DFT results

Crystal, Space group, System, Theory, Remark, Result
InGaZnO4, #10, "vacancy-Si pair (VGa–SiGa), atomically ordered alloy", DFT-r2SCAN, the host may rearrange around Si_Ga–v_Ga(+1); Si_Ga–v_Ga can rearrange into a lower defect, metastable trap level Et − Ev (0/1+) 0.18 eV
monoclinic ZrO2, -, substitutional Cl impurity at the O site (ClO), DFT-HSE06, -, metastable trap level Et − Ev (1+/2+) 0.37 eV; metastable trap depth Ec − Et (1+/2+) 4.83 eV
HfZrO4, #7, "La-Al pair (LaZr–AlZr), atomically ordered alloy", DFT-HSE06, -, metastable trap level Et − Ev (2-/1-) 1.29 eV; metastable trap depth Ec − Et (2-/1-) 4.29 eV
zinc-blende CdTe, #216, P-P pair (PTe–PTe), DFT-HSE06, the host may rearrange around P_Te–P_Te(0), metastable trap level Et − Ev (1-/0) 0.59 eV; metastable trap depth Ec − Et (1-/0) 0.93 eV
zircon (ZrSiO4), -, H-La pair (H_i–La_Zr), DFT-r2SCAN, -, metastable trap level Et − Ev (1-/0) 5.22 eV; metastable trap level Et − Ev (2-/1-) 2.98 eV
C-type Y2O3, -, substitutional F impurity at the O site (FO), DFT-HSE06, -, metastable trap level Et − Ev (0/1+) 5.08 eV; metastable trap depth Ec − Et (0/1+) 0.58 eV; metastable trap level Et − Ev (1-/0) 5.09 eV; metastable trap depth Ec − Et (1-/0) 0.57 eV
monoclinic HfO2, P21/c, Si on Hf's site next to interstitial O, DFT-r2SCAN, some electrons of Si_Hf–O_i(-4) may be the host's own; Si_Hf–O_i(-4) may not be converged, metastable trap level Et − Ev (4-/3-) 4.57 eV
wurtzite GaN, -, vacancy-Zn pair (VN–ZnGa), DFT-r2SCAN, -, metastable trap level Et − Ev (1+/2+) 0.36 eV; metastable trap level Et − Ev (0/1+) 0.29 eV
wurtzite AlN, P63mc, C on N's site next to Hf on Al's site, DFT-r2SCAN, -, metastable trap level Et − Ev (2+/3+) -0.69 eV
hexagonal La2O3, #164, O-Si pair (O_i–Si_La), DFT-r2SCAN, -, metastable trap level Et − Ev (0/1+) 1.04 eV; metastable trap level Et − Ev (1-/0) 0.66 eV